| Compound | Space group | Case | Method | off-diagonal share of the phonon thermal conductivity at 300 K (BTE, machine-learned force field, mass of one atomic species changed) [%] | Relative contribution of four-phonon processes to the scattering of heat-carrying modes at 300 K, from the Boltzmann transport equation with a machine-learned potential and one element's atomic mass modified [%] | Phonon mean free path at 50% cumulative lattice thermal conductivity at 300 K (BTE, machine-learning potential, one element's mass changed) [nm] | κ_L along a at 300 K (MLIP + BTE, one element's mass changed) [W/mK] | b-axis lattice thermal conductivity κ_lat at 300 K with mass substitution on one element (machine-learned interatomic potential, phonon BTE) [W/mK] | c-axis κ_L at 300 K (MLIP, phonon BTE, one element's mass modified) [W/mK] |
|---|---|---|---|---|---|---|---|---|---|
| CaLaAl3O7 | P21 | temperature: 300, mass of: Ca, mass: 87.6 | Boltzmann equation in PET-MAD, on a structure that the potential relaxed and DFT didn't, with Ca's mass set to 87.6 | 42.98 | 7.9 | 1.9 | 1.00 | 1.73 | 1.73 |
| BaSn₂P₂ | R-3m, No. 166 | temperature: 300, mass of: P, mass: 75.0 | Boltzmann equation in PET-MAD, on a structure that the potential relaxed and DFT didn't, with P's mass set to 75 | 2.69 | 7.1 | 20.9 | 4.10 | 4.10 | 2.06 |
| ordered MgSe₀.₅S₀.₅ | R-3m, No. 166 | temperature: 300, mass of: Se, mass: 32.1 | Boltzmann equation in PET-MAD, on a structure that the potential relaxed and DFT didn't, with Se's mass set to 32.1 | 4.55 | 20.3 | 9.8 | 7.48 | 7.48 | 8.72 |